Task: estimate the PBEsol+D3(BJ) result for SiGeSb2Se6 (R-3) (R-3 order with 100% unlike pairs) (remark: doubtful: it includes the strain energy of another functional's geometry).
Answer: configurational energy (R3 ordering taken as zero) 0.346 meV per atom